First-principles data

monoclinic NaYCl$_4$ in P2/c, #13 was studied in GGA-PBE, where its total spin moment per formula unit equals 0.00 μB.
cubic LiEu$_4$B$_3$N$_6$ in Im$\bar{3}$m, #229 was studied in GGA-PBE, where its total magnetic moment equals 28.0 μB/formula unit.
RbNa11Rh6F36 in P3 was studied in r²SCAN (remark: the magnetic order is undecided), where its net magnetisation equals 0.00 μB per formula unit.
Within HSE, tetragonal SnGe$_2$Si in I$\bar{4}$2d, #122 is found to have a net magnetisation of 0.00 μB per formula unit.
trigonal Y$_2$ThO$_4$F$_2$ in P$\bar{3}$m1, #164 was studied in r²SCAN, where its total spin moment per formula unit equals 0.00 μB.
Within r2SCANh, tetragonal Sm$_4$Si$_2$O$_7$Te$_3$ in I4$_1$/amd, #141 (remark: 4f moments left out) is found to have a net magnetic moment of 0.00 μB per formula unit.
Within GGA-PBE, orthorhombic ScPtAs in Pnma, #62 is found to have a magnetic moment of 0.00 μB/formula unit.
orthorhombic MnFe$_6$Al$_5$ in Cmmm, #65 was studied in GGA-PBEsol (remark: doubtful; other calculations of this phase find no net moment), where its net moment per formula unit equals 4.53 μB.
Within HSE, trigonal EuMn$_2$Sb$_2$ in P$\bar{3}$m1, #164 (remark: not the ground state) is found to have a total spin moment of 16.98 μB/formula unit.
cubic Co$_2$AgSn in Fm$\bar{3}$m, #225 was studied in RPBE (remark: not the ground state), where its total spin moment equals 2.04 μB per formula unit.
CeFeW3O12 in P-1 was studied in r2SCAN+U, where its magnetic moment equals 1.00 μB/formula unit.
Within r2SCAN+rVV10, CsFeTe2 in I-4m2 is found to have a net magnetic moment of 0.00 μB/formula unit.
hexagonal VBN$_2$ in P$\bar{6}$m2, #187 was studied in GGA-PBE (remark: not the ground state), where its net magnetisation equals 1.79 μB per formula unit.
Within r²SCAN, MgPtZn2 in I4/mmm is found to have a M$_{tot}$ per f.u. of 0.00 μ_B.
rhombohedral MnCr$_2$TiSe$_6$ in R3, #146 was studied in r²SCAN, where its net magnetisation equals 11.0 μB per formula unit.
Within GGA-PBE, trigonal HfZrVO$_6$ in P3m1, #156 (remark: another spin order may be lower) is found to have a total magnetic moment of 1.00 μB/formula unit.
orthorhombic Tl$_2$HgS$_2$ in Pbam, #55 was studied in r2SCAN+rVV10, where its net moment per formula unit equals 0.00 μB.
Within r²SCAN, trigonal Zn$_7$Be$_7$Se$_{10}$S$_4$ in P3, #143 is found to have a total spin moment of 0.00 μB per formula unit.
monoclinic Sc$_4$Cu$_2$In$_5$ in P2/m, #10 was studied in r²SCAN, where its total magnetic moment equals 0.00 μB per formula unit.
Within r2SCAN+rVV10, tetragonal Tl$_2$CdSnSe$_4$ in I$\bar{4}$2m, #121 is found to have a magnetic moment of 0.00 μB per formula unit.
Within r²SCAN, orthorhombic LiSrCaGe$_3$ in Fmmm, #69 is found to have a total magnetic moment per formula unit of 0.00 μB.
tetragonal MgZrGa$_2$ in P4/mmm, #123 was studied in r²SCAN, where its magnetic moment per formula unit equals 0.00 μB.
Within HSE06+D3, rhombohedral Sc$_2$NiBi$_2$ in R3m, #160 is found to have a magnetic moment of 0.00 μB/formula unit.
Within r²SCAN, hexagonal Ni$_6$PtSb in P$\bar{6}$m2, #187 is found to have a magnetic moment of 3.19 μB/formula unit.